First-principles data

| Compound | Space group | System | Functional | Remark | Result |
|---|---|---|---|---|---|
| In1 Pb1 Rh3 S2 | R-3m, No. 166 | positive charge carriers (holes) | r2SCAN + spin-orbit coupling | The undoped crystal's own electrons and holes change the coefficient by 10 μV/K or more up to 10²¹ per cm³ at 300 K, up to 10²¹ at 600 K and up to 10²¹ at 900 K, and the second set's often at heavier doping and lower temperature too. Those values, of which some even have their sign reversed, hang on the overlap, and on giving electrons and holes the same relaxation time. r2SCAN can close a real gap. HSE06 gives these bands no gap | maximum PF/τ at 300 K 1.3 ×10¹⁰ W/(m K² s); maximum PF/τ at 600 K 3.6 ×10¹⁰ W/(m K² s); maximum PF/τ at 900 K 5.8 ×10¹⁰ W/(m K² s) |
| TiSn2O6 | P42/mnm | holes | HSE06 + spin-orbit coupling | - | maximum PF/τ at 300 K 4.9 ×10¹⁰ W/(m K² s); maximum PF/τ at 600 K 12 ×10¹⁰ W/(m K² s); maximum PF/τ at 900 K 20 ×10¹⁰ W/(m K² s) |
| ThNBr (thorium nitride bromide) | P4/nmm, No. 129 | electron carriers | r2SCAN + spin-orbit coupling | - | maximum PF/τ at 300 K 3.7 ×10¹⁰ W/(m K² s); maximum PF/τ at 600 K 9.8 ×10¹⁰ W/(m K² s); maximum PF/τ at 900 K 16 ×10¹⁰ W/(m K² s) |
| ZnSnF4 | P-1 | electrons | r2SCAN + spin-orbit coupling | - | maximum PF/τ at 300 K 3.7 ×10¹⁰ W/(m K² s); maximum PF/τ at 600 K 13 ×10¹⁰ W/(m K² s); maximum PF/τ at 900 K 26 ×10¹⁰ W/(m K² s) |
| O2 Sb2 Se3 Sr2 | C2/m, No. 12 | positive charge carriers (holes) | HSE06 + spin-orbit coupling | - | maximum PF/τ at 300 K 7.4 ×10¹⁰ W/(m K² s); maximum PF/τ at 600 K 25 ×10¹⁰ W/(m K² s); maximum PF/τ at 900 K 45 ×10¹⁰ W/(m K² s) |
| Bi1 La3 O4 Se3 | Amm2, No. 38 | electron carriers | r2SCAN + spin-orbit coupling | - | maximum PF/τ at 300 K 9.4 ×10¹⁰ W/(m K² s); maximum PF/τ at 600 K 26 ×10¹⁰ W/(m K² s); maximum PF/τ at 900 K 47 ×10¹⁰ W/(m K² s) |
| Sc2 Se2 Te1 | Immm, No. 71 | electron carriers | HSE06 + spin-orbit coupling | - | maximum PF/τ at 300 K 14 ×10¹⁰ W/(m K² s); maximum PF/τ at 600 K 35 ×10¹⁰ W/(m K² s); maximum PF/τ at 900 K 62 ×10¹⁰ W/(m K² s) |
| Cu2 P7 | C2/m, No. 12 | positive charge carriers (holes) | r2SCAN + spin-orbit coupling | The undoped crystal's own electrons and holes change the coefficient by 10 μV/K or more up to 10¹⁸ per cm³ at 900 K, and the second set's often at heavier doping and lower temperature too. Those values hang on the gap, and on giving electrons and holes the same relaxation time. r2SCAN usually makes a gap too narrow | maximum PF/τ at 300 K 3.8 ×10¹⁰ W/(m K² s) |
| double perovskite tricalcium tellurate | - | electron carriers | r2SCAN + spin-orbit coupling | - | maximum PF/τ at 300 K 5.0 ×10¹⁰ W/(m K² s); maximum PF/τ at 600 K 19 ×10¹⁰ W/(m K² s); maximum PF/τ at 900 K 32 ×10¹⁰ W/(m K² s) |
| cubic barium difluoride | Fm-3m, No. 225 | positive charge carriers (holes) | HSE06 + spin-orbit coupling | The holes are so heavy that they may hop rather than move in bands, which the calculation assumes | maximum PF/τ at 300 K 33 ×10¹⁰ W/(m K² s); maximum PF/τ at 600 K 31 ×10¹⁰ W/(m K² s); maximum PF/τ at 900 K 30 ×10¹⁰ W/(m K² s) |
| O7 S1 Te2 | Pmn21, No. 31 | positive charge carriers (holes) | HSE06 + spin-orbit coupling | - | maximum PF/τ at 300 K 7.2 ×10¹⁰ W/(m K² s); maximum PF/τ at 600 K 13 ×10¹⁰ W/(m K² s); maximum PF/τ at 900 K 16 ×10¹⁰ W/(m K² s) |
| As1 Be1 P1 Si1 | Cc, No. 9 | positive charge carriers (holes) | HSE06 + spin-orbit coupling | - | maximum power factor per unit relaxation time (PF/τ) for Seebeck magnitudes ≥ 100 μV/K at 300 K 11 ×10¹⁰ W/(m K² s) |
| Bi1 Li1 O4 Pd2 | P4/nmm, No. 129 | positive charge carriers (holes) | r2SCAN + spin-orbit coupling | The undoped crystal's own electrons and holes change the coefficient by 10 μV/K or more up to 10¹⁸ per cm³ at 600 K and up to 10¹⁹ at 900 K, and the second set's often at heavier doping and lower temperature too. Those values, of which some even have their sign reversed, hang on the gap, and on giving electrons and holes the same relaxation time. r2SCAN usually makes a gap too narrow. HSE06 gives these bands a gap of 1.66 eV | maximum PF/τ at 300 K 3.8 ×10¹⁰ W/(m K² s); maximum PF/τ at 600 K 10 ×10¹⁰ W/(m K² s); maximum PF/τ at 900 K 18 ×10¹⁰ W/(m K² s) |
| As1 O6 V1 Zn1 | P-31c, No. 163 | electron carriers | HSE06 + spin-orbit coupling | - | maximum PF/τ at 300 K 8.0 ×10¹⁰ W/(m K² s); maximum PF/τ at 600 K 30 ×10¹⁰ W/(m K² s); maximum PF/τ at 900 K 44 ×10¹⁰ W/(m K² s) |
| BaSbF5 | Pbcm | holes | r2SCAN + spin-orbit coupling | - | maximum PF/τ at 300 K 5.4 ×10¹⁰ W/(m K² s); maximum PF/τ at 600 K 9.5 ×10¹⁰ W/(m K² s); maximum PF/τ at 900 K 12 ×10¹⁰ W/(m K² s) |
| BiCuOTe (bismuth copper oxytelluride) | P4/nmm, No. 129 | electron carriers | r2SCAN + spin-orbit coupling | The undoped crystal's own electrons and holes change the coefficient by 10 μV/K or more up to 10²⁰ per cm³ at 300 K, up to 10²⁰ at 600 K and up to 10²¹ at 900 K, and the second set's often at heavier doping and lower temperature too. Those values, of which some even have their sign reversed, hang on the overlap, and on giving electrons and holes the same relaxation time. r2SCAN can close a real gap. HSE06 gives these bands a gap of 0.20 eV | maximum PF/τ at 300 K 12 ×10¹⁰ W/(m K² s); maximum PF/τ at 600 K 36 ×10¹⁰ W/(m K² s); maximum PF/τ at 900 K 52 ×10¹⁰ W/(m K² s) |
| Mo3 Te3 Tl1 | P63/m, No. 176 | electron carriers | HSE06 + spin-orbit coupling | - | maximum PF/τ at 300 K 3.5 ×10¹⁰ W/(m K² s); maximum PF/τ at 600 K 4.5 ×10¹⁰ W/(m K² s); maximum PF/τ at 900 K 4.1 ×10¹⁰ W/(m K² s) |
| Zr2Pd2AlBi | I-42d | holes | r2SCAN + spin-orbit coupling | The undoped crystal's own electrons and holes change the coefficient by 10 μV/K or more up to 10¹⁹ per cm³ at 600 K and up to 10²⁰ at 900 K, and the second set's often at heavier doping and lower temperature too. Those values, of which some even have their sign reversed, hang on the gap, and on giving electrons and holes the same relaxation time. HSE06 gives these bands a gap of 0.68 eV | maximum PF/τ at 300 K 17 ×10¹⁰ W/(m K² s); maximum PF/τ at 600 K 36 ×10¹⁰ W/(m K² s); maximum PF/τ at 900 K 43 ×10¹⁰ W/(m K² s) |
| Bi1 In1 Se3 | R3m, No. 160 | electron carriers | HSE06 + spin-orbit coupling | - | maximum power factor per unit relaxation time (PF/τ) for Seebeck magnitudes ≥ 100 μV/K at 300 K 1.9 ×10¹⁰ W/(m K² s); maximum power factor per unit relaxation time (PF/τ) for Seebeck magnitudes ≥ 100 μV/K at 600 K 7.6 ×10¹⁰ W/(m K² s) |
| ordered Sr0.5Ca1.5Si | Pmc21, No. 26 | electron carriers | r2SCAN + spin-orbit coupling | The undoped crystal's own electrons and holes change the coefficient by 10 μV/K or more up to 10¹⁹ per cm³ at 900 K, and the second set's often at heavier doping and lower temperature too. Those values hang on the gap, and on giving electrons and holes the same relaxation time. r2SCAN usually makes a gap too narrow. HSE06 gives these bands a gap of 0.81 eV | maximum power factor per unit relaxation time (PF/τ) for Seebeck magnitudes ≥ 100 μV/K at 300 K 3.2 ×10¹⁰ W/(m K² s); maximum power factor per unit relaxation time (PF/τ) for Seebeck magnitudes ≥ 100 μV/K at 600 K 17 ×10¹⁰ W/(m K² s) |
| Mo1 O6 Sr3 | C2/m, No. 12 | electron carriers | r2SCAN + spin-orbit coupling | - | maximum power factor per unit relaxation time (PF/τ) for Seebeck magnitudes ≥ 100 μV/K at 300 K 13 ×10¹⁰ W/(m K² s) |
| HgCd2Se3 | Cc | holes | HSE06 + spin-orbit coupling | - | maximum power factor per unit relaxation time (PF/τ) for Seebeck magnitudes ≥ 100 μV/K at 300 K 6.1 ×10¹⁰ W/(m K² s); maximum power factor per unit relaxation time (PF/τ) for Seebeck magnitudes ≥ 100 μV/K at 600 K 22 ×10¹⁰ W/(m K² s) |
| Ga2Te5 (digallium pentatelluride) | I4/m, No. 87 | positive charge carriers (holes) | HSE06 + spin-orbit coupling | - | maximum PF/τ at 300 K 33 ×10¹⁰ W/(m K² s); maximum PF/τ at 600 K 58 ×10¹⁰ W/(m K² s); maximum PF/τ at 900 K 71 ×10¹⁰ W/(m K² s) |
| kalicinite (potassium acid carbonate) | - | electron carriers | r2SCAN + spin-orbit coupling | - | maximum PF/τ at 300 K 4.2 ×10¹⁰ W/(m K² s); maximum PF/τ at 600 K 9.2 ×10¹⁰ W/(m K² s); maximum PF/τ at 900 K 17 ×10¹⁰ W/(m K² s) |